Simulation summary

DFT-PBEsol run on tetragonal In3Hg2Ag3Se8 in P-4 finished: volume of the conventional unit cell = 442.6 Å³, number of atoms in the cell = 16
SevenNet-l3i5 (machine-learned potential) run on Ru3Cu4Co in Amm2 finished: volume of the conventional unit cell = 204.7 Å³, number of formula units Z = 2
PET-OMAD-S (machine-learned potential) run on KMgVO4 in Cmcm finished: volume of the conventional unit cell (28 atoms) = 368.4 Å³
DFT-HSE06 run on cubic TaRbF6 in Fm-3m finished: volume of the conventional unit cell = 853.8 Å³, number of atoms in the cell = 32
PET-OMAD-S (machine-learned potential) run on tetragonal La2AsSe in P4/mmm finished: volume of the conventional unit cell (4 atoms) = 112.9 Å³, volume per atom = 28.22 Å³
DFT-r2SCAN run on orthorhombic CoFe5V6 in Immm finished: volume of the conventional unit cell = 298.6 Å³, number of atoms in the cell = 24
DFT-r2SCAN run on YFeCo in Imma finished: volume of the conventional unit cell (12 atoms) = 193.4 Å³
DFT-r2SCAN run on monoclinic IrZrSr2O6 in P21/c finished: volume of the conventional unit cell = 261.0 Å³, number of atoms in the cell = 20, volume per atom = 13.05 Å³
DFT-r2SCAN run on BaSc3Ru2Ge in P4/nmm finished: volume of the conventional unit cell (Z = 2) = 305.2 Å³, volume per atom = 21.80 Å³
DFT (LDA) run on monoclinic W6NbTa5 in Cm finished: volume of the conventional unit cell (24 atoms) = 388.7 Å³
DFT-r2SCAN run on monoclinic NbSnYb2O6 in C2/m finished: volume of the conventional unit cell = 285.6 Å³, number of atoms in the cell = 20, volume per atom = 14.28 Å³
DFT-PBEsol run on monoclinic Al3Ga2In3N8 in Cm finished: volume of the conventional unit cell (32 atoms) = 398.5 Å³, volume per atom = 12.45 Å³
r²SCAN+U run on monoclinic V2Co2O7 in P21/c finished: volume of the conventional unit cell (44 atoms) = 515.2 Å³
DFT-r2SCAN run on orthorhombic Ir2WTa in Pmmm finished: volume of the conventional unit cell (4 atoms) = 61.36 Å³
MACE-MPA-0 (machine-learned potential) run on LaMnO3 in Pm-3m finished: volume of the conventional unit cell = 61.42 Å³, number of atoms in the cell = 5
DFT-PBEsol run on orthorhombic Ge2N2O in Cmc21 finished: volume of the conventional unit cell (Z = 4) = 277.0 Å³
r²SCAN+rVV10 run on monoclinic PtBi2O6 in C2/c finished: volume of the conventional unit cell = 914.4 Å³, number of formula units Z = 8
DFT-HSE06 run on monoclinic BiNa3O4 in P2/c finished: volume of the conventional unit cell (16 atoms) = 208.5 Å³
DFT-HSE06 run on monoclinic GdGeO in C2/m finished: volume of the conventional unit cell = 220.3 Å³, number of formula units Z = 4
DFT-PBEsol run on monoclinic Ga2Pt4CaSr3 in C2 finished: volume of the conventional unit cell = 449.3 Å³, number of formula units Z = 2
DFT-r2SCAN run on rhombohedral ZnCdLi2P2 in R3m finished: volume of the conventional unit cell (hexagonal axes) = 309.1 Å³, number of atoms in the cell = 18, volume per atom = 17.17 Å³
DFT-PBEsol run on rock salt LaN in Fm-3m finished: volume of the conventional unit cell = 145.0 Å³, number of atoms in the cell = 8
DFT-PBEsol run on monoclinic Al4AuMg in C2/m finished: volume of the conventional unit cell (12 atoms) = 202.0 Å³
DFT-r2SCAN run on rhombohedral Ga2In5As7 in R3m finished: volume of the conventional unit cell (hexagonal axes, 42 atoms) = 1128 Å³